First-principles data

With r²SCAN, harmonic, we obtain for CoNi4Be8 (I4/mmm) a ratio of the lowest phonon gap's upper edge to its lower (1 if there is no gap) by r2SCAN of 1.32, a zero-point energy by r2SCAN of 71.5 meV per atom, a vibrational entropy at 298 K by r2SCAN of 207 J/(mol K) and a harmonic heat capacity per volume at 298 K by r2SCAN of 3.62 MJ/(m³·K). Calculations on rhombohedral AlCdSbTe (R3m, No. 160) with r²SCAN+rVV10 yield an isochoric heat capacity (50 K) of 41.2 J/(mol K), an isochoric heat capacity (100 K) of 68.4 J/(mol K), an isochoric heat capacity (200 K) of 88.4 J/(mol K), an isochoric heat capacity (298 K) of 94.0 J/(mol K), an isochoric heat capacity (600 K) of 98.4 J/(mol K) and an isochoric heat capacity (1000 K) of 99.2 J/(mol K). With PBEsol+DMFT, we obtain for tetragonal RhLi3O4 (I4/mmm, No. 139) an electronic heat capacity coefficient γ of 22.176 mJ/(mol K²). Calculations on hexagonal SnNb4GeB2 (P-6m2, No. 187) with r2SCAN meta-GGA yield an energy above hull of 102 meV/atom, a cohesive energy of 6.18 eV/atom, a states at Fermi level of 0.53 per eV per atom, an unenhanced Sommerfeld coefficient of 9.92 mJ/(mol K²), a density of 7.74 g/cm³ and a formation energy with spin-orbit coupling of -0.529 eV/atom. With r²SCAN+rVV10, we obtain for amorphous Zr84Al16 oxide (remark: a learned potential made the glass) a vibrational entropy at 300 K of 2.15 k_B per atom and a zero-point energy of 71.5 meV/atom. Calculations on PtSb2 with r2SCAN meta-GGA yield a volume change on forming from the elements of -12.38 %, a heat of formation of -153.51 kJ/mol, an energy above competing phases of -70.71 kJ/mol, a Young's modulus of 174.700 GPa, a bulk modulus of 117.3 GPa and a shear modulus of 69.8 GPa. As measured, HfB2 (P6/mmm) has a heat capacity of 49.45 J/(mol K) (AlB2 type). Calculations on AlB2-type HfB2 (P6/mmm) with r2SCAN meta-GGA yield an isochoric heat capacity (50 K) of 5.4 J/(mol K), an isochoric heat capacity (100 K) of 16.5 J/(mol K), an isochoric heat capacity (200 K) of 33.9 J/(mol K), an isochoric heat capacity (298 K) of 48.0 J/(mol K), an isochoric heat capacity (600 K) of 65.7 J/(mol K) and an isochoric heat capacity (1000 K) of 71.4 J/(mol K). With r2SCAN meta-GGA, we obtain for monoclinic GaPtCa2O6 (P2_1/c, No. 14) an isochoric heat capacity (50 K) of 23 J/(mol K), an isochoric heat capacity (100 K) of 78 J/(mol K), an isochoric heat capacity (200 K) of 157 J/(mol K), an isochoric heat capacity (298 K) of 196 J/(mol K), an isochoric heat capacity (600 K) of 234 J/(mol K) and an isochoric heat capacity (1000 K) of 243 J/(mol K). With PBEsol+DMFT, we obtain for Ti3Te2 (I4/mmm) an electronic heat capacity coefficient γ of 11.255 mJ/(mol K²). Calculations on orthorhombic Ni2Hf3Si3 (Cmcm, No. 63) with r2SCAN meta-GGA yield a vibrational entropy (50 K) of 17.6 J/(mol K), a vibrational entropy (100 K) of 66.4 J/(mol K), a vibrational entropy (200 K) of 157.6 J/(mol K), a vibrational entropy (298 K) of 224.8 J/(mol K), a vibrational entropy (600 K) of 356.0 J/(mol K) and a vibrational entropy (1000 K) of 456.0 J/(mol K). Calculations on BaIrNiAu (R3m) with PBEsol+DMFT yield an electronic heat capacity coefficient γ of 8.760 mJ/(mol K²). With PBEsol+DMFT, we obtain for the (11-20) surface of Ta2V2CN3 (P3m1) (4.7 Å film) an electronic heat capacity coefficient γ of 15.552 mJ/(mol K²). With r2SCAN meta-GGA, we obtain for ScRuAl (I4mm) an energy above hull of 3 meV/atom, a cohesive energy of 5.33 eV/atom, a states at Fermi level of 0.05 per eV per atom, an unenhanced Sommerfeld coefficient of 0.33 mJ/(mol K²) and a density of 5.85 g/cm³. With r2SCAN meta-GGA, we obtain for YGe3 (Cmcm) a vibrational entropy (50 K) of 15.2 J/(mol K), a vibrational entropy (100 K) of 52.0 J/(mol K), a vibrational entropy (200 K) of 109.2 J/(mol K), a vibrational entropy (298 K) of 146.4 J/(mol K), a vibrational entropy (600 K) of 214.4 J/(mol K) and a vibrational entropy (1000 K) of 265.2 J/(mol K). With r²SCAN+rVV10, we obtain for amorphous Ta69Al26Ga5 oxide (remark: a learned potential made the glass) a vibrational entropy at 300 K of 2.27 k_B per atom and a zero-point energy of 76.0 meV/atom. With PBEsol+DMFT, we obtain for manganese aluminum boride MAB phase (Mn2AlB2) (+3% biaxial strain parallel to (001)) an electronic heat capacity coefficient γ of 22.165 mJ/(mol K²). With r2SCAN meta-GGA, we obtain for inverse perovskite InNd3N an energy above hull of 0.0 meV/atom, a states at Fermi level of 0.36 per eV per atom, an unenhanced Sommerfeld coefficient of 4.20 mJ/(mol K²) and a density of 7.34 g/cm³. With r2SCAN meta-GGA, we obtain for hexagonal Ba3BO3As (P6_3/mmc, No. 194) a vibrational entropy (50 K) of 36.8 J/(mol K), a vibrational entropy (100 K) of 97.6 J/(mol K), a vibrational entropy (200 K) of 186.4 J/(mol K), a vibrational entropy (298 K) of 247.2 J/(mol K), a vibrational entropy (600 K) of 367.2 J/(mol K) and a vibrational entropy (1000 K) of 463.2 J/(mol K). Calculations on GaAlSb2 (I-42d) with r²SCAN+rVV10 yield a vibrational entropy (50 K) of 20.4 J/(mol K), a vibrational entropy (100 K) of 52.8 J/(mol K), a vibrational entropy (200 K) of 104.4 J/(mol K), a vibrational entropy (298 K) of 140.0 J/(mol K), a vibrational entropy (600 K) of 207.2 J/(mol K) and a vibrational entropy (1000 K) of 257.6 J/(mol K). With r2SCAN meta-GGA, we obtain for orthorhombic AlAu2Mg6 (Immm, No. 71) an energy above hull of 67 meV/atom, a cohesive energy of 2.62 eV/atom, a states at Fermi level of 0.30 per eV per atom, an unenhanced Sommerfeld coefficient of 6.39 mJ/(mol K²), a density of 5.07 g/cm³ and a formation energy with spin-orbit coupling of -0.334 eV/atom. With PBEsol+DMFT, we obtain for tetragonal Nb2LaSi2C (P4/mmm, No. 123) an electronic heat capacity coefficient γ of 7.746 mJ/(mol K²). With PBEsol+DMFT, we obtain for L12 Pd3V (uniaxial [001] strain of +3%) an electronic heat capacity coefficient γ of 74.88 mJ/(mol K²). Calculations on monoclinic Al11GaMg17 (Cm, No. 8) with PET-MAD, by thermodynamic integration yield a melting point by a universal potential of 594 K, a heat of fusion by a universal potential of 171 kJ/mol and a change of volume on melting by a universal potential of 3.1 %. With r2SCAN meta-GGA, we obtain for tetragonal Al4CuPt3Th2 (P-4m2, No. 115) an energy above hull of 10 meV/atom, a cohesive energy of 5.74 eV/atom, a states at Fermi level of 0.59 per eV per atom, an unenhanced Sommerfeld coefficient of 14.0 mJ/(mol K²), a density of 10.77 g/cm³ and a formation energy with spin-orbit coupling of -1.027 eV/atom. With PBEsol+DMFT, we obtain for tetragonal GaAl3Zn4Rh4Ir4 (P-42m, No. 111) an electronic heat capacity coefficient γ of 9.73 mJ/(mol K²). Calculations on orthorhombic NbCrBiO6 (Cmm2, No. 35) with r²SCAN+U yield an isochoric heat capacity (50 K) of 25.2 J/(mol K), an isochoric heat capacity (100 K) of 68.4 J/(mol K), an isochoric heat capacity (200 K) of 136.8 J/(mol K), an isochoric heat capacity (298 K) of 172.8 J/(mol K), an isochoric heat capacity (600 K) of 208.8 J/(mol K) and an isochoric heat capacity (1000 K) of 218.7 J/(mol K). Calculations on CaNiPd2Ga4 (R-3m) with r2SCAN meta-GGA yield an energy above hull of 99 meV/atom, a cohesive energy of 3.83 eV/atom, a states at Fermi level of 0.33 per eV per atom, an unenhanced Sommerfeld coefficient of 6.24 mJ/(mol K²) and a density of 7.21 g/cm³. With r2SCAN meta-GGA, we obtain for monoclinic Al11PdSr (C2/m, No. 12) an energy above hull of 53 meV/atom, a cohesive energy of 3.70 eV/atom, a states at Fermi level of 0.34 per eV per atom, an unenhanced Sommerfeld coefficient of 10.5 mJ/(mol K²) and a density of 3.55 g/cm³. With r2SCAN meta-GGA, we obtain for LaY2Pt2AgIn3 (Amm2) an energy above hull of 17 meV/atom, a cohesive energy of 4.65 eV/atom, a states at Fermi level of 0.48 per eV per atom, an unenhanced Sommerfeld coefficient of 10.08 mJ/(mol K²), a density of 9.34 g/cm³ and a formation energy with spin-orbit coupling of -0.911 eV/atom. Calculations on NiAs-type scandium monotelluride (ScTe) (P6_3/mmc, No. 194) with PET-OMAD-S (machine-learned potential) yield a lowest optical phonon at the zone centre (negative if imaginary) of 114.6 cm⁻¹, a mean linear thermal expansion coefficient at 300 K of 10.77 10⁻⁶/K, a thermal expansion coefficient across the c axis at 300 K of -12.93 10⁻⁶/K, a thermal expansion coefficient along the c axis at 300 K of 58.17 10⁻⁶/K, a mean Grüneisen parameter at 300 K of 1.196 and a heat capacity at constant pressure at 300 K of 48.24 J/(mol K). Calculations on rhombohedral NbBSe (R-3m, No. 166) with PBEsol+DMFT yield an electronic heat capacity coefficient γ of 1.761 mJ/(mol K²). Calculations on Y2ScN3 (P-3m1) with r2SCAN meta-GGA yield a vibrational entropy (50 K) of 4.2 J/(mol K), a vibrational entropy (100 K) of 23.4 J/(mol K), a vibrational entropy (200 K) of 73.8 J/(mol K), a vibrational entropy (298 K) of 118.2 J/(mol K), a vibrational entropy (600 K) of 211.2 J/(mol K) and a vibrational entropy (1000 K) of 285.0 J/(mol K).